Computed values

galena (PbS) [Fm-3m] (+3% shear strain between [110] and [001]) was studied in LDA, where its lowest optical phonon at the zone centre (negative if imaginary) equals 68.51 cm⁻¹.
Within BEEF-vdW, Al5Rh4Nb [P4/mmm] is found to have a lowest optical phonon at the zone centre (negative if imaginary) of 76.15 cm⁻¹.
Within SG4, Al2Ga4PSb5 [P3m1] is found to have a lowest optical phonon at the zone centre (negative if imaginary) of 30.02 cm⁻¹.
Ga3In4N7 [R3m] was studied in PET-OMAD-S (machine-learned potential), where its lowest optical phonon at the zone centre (negative if imaginary) equals 41.98 cm⁻¹, its mean lattice thermal conductivity at 300 K equals 45.62 W/(m K), its lattice thermal conductivity across the c axis at 300 K equals 50.73 W/(m K), its lattice thermal conductivity along the c axis at 300 K equals 35.40 W/(m K) and its mean lattice thermal conductivity at 300 K with a single isotope of each element equals 47.03 W/(m K).
InZn2AgSe4 [I-42m] was studied in PET-OMat-S+D3(BJ) (machine-learned potential), where its lowest optical phonon at the zone centre (negative if imaginary) equals 36.92 cm⁻¹.
Within Stillinger-Weber (force field), Hg2Cd3SeTe4 [R3m] (-2.4% biaxial strain in the (10-10) plane, other dimensions held) is found to have a lowest optical phonon at the zone centre (negative if imaginary) of 26.01 cm⁻¹.
Within HSE06, HfSr2O4 [Pbam] (+3% biaxial strain in the (001) plane) is found to have a lowest optical phonon at the zone centre (negative if imaginary) of 60.95 cm⁻¹.
Zn2CdO3 [Cmc2_1] was studied in PBEsol, where its lowest optical phonon at the zone centre (negative if imaginary) equals 44.37 cm⁻¹, its mean lattice thermal conductivity at 300 K equals 9.799 W/(m K) and its mean lattice thermal conductivity at 300 K with a single isotope of each element equals 10.28 W/(m K).
B5P2AsBi2 [C2] (at 10 GPa) was studied in r2SCAN, where its lowest optical phonon at the zone centre (negative if imaginary) equals 126.1 cm⁻¹, its mean electronic relative permittivity equals 11.57 and its long-wavelength refractive index (mean over directions) equals 3.402.
Within HSE06, Sr2Se3 [I4_1md] (at 4 GPa) is found to have a lowest optical phonon at the zone centre (negative if imaginary) of 28.34 cm⁻¹.
Within PBEsol, BeO [P6_3/m] (at 1.5 GPa) is found to have a lowest optical phonon at the zone centre (negative if imaginary) of 236.7 cm⁻¹, a mean lattice thermal conductivity at 300 K of 91.80 W/(m K), a lattice thermal conductivity across the c axis at 300 K of 61.24 W/(m K), a lattice thermal conductivity along the c axis at 300 K of 152.9 W/(m K) and a mean lattice thermal conductivity at 300 K with a single isotope of each element of 92.09 W/(m K). Experimentally, BeO (P63mc) at ambient pressure has a thermal conductivity of 2.5 W/(cm K) (approximate) and a thermal conductivity of 250 W/(m K) (substrate). Experimentally, BeO (bromellite, P63mc) at ambient pressure has a thermal conductivity of 370 W/(m K) (in the basal plane).
Within r²SCAN+D4, CdBe2Se2Te [Cmc2_1] is found to have a lowest optical phonon at the zone centre (negative if imaginary) of 50.11 cm⁻¹, a mean electronic relative permittivity of 6.611 and a long-wavelength refractive index (mean over directions) of 2.571.
Ba5Bi2OSe [P4/mmm] was studied in r2SCAN, where its lowest optical phonon at the zone centre (negative if imaginary) equals -65.17 cm⁻¹.
Within r2SCAN, Sr4Te3 [R-3m] is found to have a lowest optical phonon at the zone centre (negative if imaginary) of 37.83 cm⁻¹.
MgB2SeS3 [Cm] was studied in r2SCAN, where its lowest optical phonon at the zone centre (negative if imaginary) equals 81.45 cm⁻¹.
Au2HPS4 [P1] was studied in r²SCAN+D3(BJ), where its lowest optical phonon at the zone centre (negative if imaginary) equals 46.20 cm⁻¹, its mean electronic relative permittivity equals 5.776 and its long-wavelength refractive index (mean over directions) equals 2.403.